Simulation summary

AgAlCo2 [P3m1, trigonal], (11-20) face, film thickness 5.4 Å; PBEsol+DMFT; Sommerfeld parameter γ: 109.48 mJ/(mol K²)
L12-ordered IrMn3; r2SCAN; S_vib(50 K): 8.4 J/(mol K); S_vib(100 K): 36.0 J/(mol K); S_vib(200 K): 87.2 J/(mol K); S_vib(298 K): 123.2 J/(mol K); S_vib(600 K): 190.4 J/(mol K); S_vib(1000 K): 240.8 J/(mol K)
Au2InPd [F-43m, cubic]; PBEsol+DMFT; Sommerfeld parameter γ: 2.964 mJ/(mol K²)
As2AuHf6 [P-62m, hexagonal]; r2SCAN; energy above the convex hull: 80 meV/atom; crystal binding energy relative to isolated atoms: 5.94 eV atom⁻¹; density of states at the Fermi level: 0.50 per eV per atom; unrenormalized Sommerfeld coefficient γ_0: 10.53 mJ/(mol K²); density: 13.28 g/cm3; spin-orbit-corrected formation energy per atom: -0.696 eV atom⁻¹
NiRu2Ti [I-4m2, tetragonal]; PBEsol+DMFT; Sommerfeld parameter γ: 12.860 mJ/(mol K²)
Nb2O3 [C2/c, monoclinic]; r2SCAN; energy above the convex hull: 39 meV/atom; crystal binding energy relative to isolated atoms: 6.82 eV atom⁻¹; density of states at the Fermi level: 0.22 per eV per atom; unrenormalized Sommerfeld coefficient γ_0: 2.60 mJ/(mol K²); density: 6.87 g/cm3
CuIn4Y5 [P4/mmm, tetragonal]; r2SCAN; energy above the convex hull: 34 meV/atom; crystal binding energy relative to isolated atoms: 3.94 eV atom⁻¹; density of states at the Fermi level: 0.58 per eV per atom; unrenormalized Sommerfeld coefficient γ_0: 13.7 mJ/(mol K²); density: 6.34 g/cm3
Hf3Ir2Y [Pmc2_1, orthorhombic]; r2SCAN; energy above the convex hull: 22 meV/atom; crystal binding energy relative to isolated atoms: 7.05 eV atom⁻¹; density of states at the Fermi level: 0.80 per eV per atom; unrenormalized Sommerfeld coefficient γ_0: 11.34 mJ/(mol K²); density: 13.36 g/cm3; spin-orbit-corrected formation energy per atom: -0.819 eV atom⁻¹
Te4V5 [I4/m, tetragonal], +2.25% shear deformation between [001] and [110]; PBEsol+DMFT; Sommerfeld parameter γ: 32.265 mJ/(mol K²)
AgCoInPd [Pmmm, orthorhombic], +3% shear deformation between [001] and [010]; PBEsol+DMFT; Sommerfeld parameter γ: 128.48 mJ/(mol K²)
Co2CuIn4Ti4 [P2/m, monoclinic]; PBEsol+DMFT; Sommerfeld parameter γ: 22.10 mJ/(mol K²)
amorphous N35Zr65; r2SCAN (remark: a learned potential made the glass; some cells are partly ordered); density of states at the Fermi level: 0.55 per eV per atom; Sommerfeld parameter γ without mass enhancement: 1.6 ×10⁻⁴ k_B/K per atom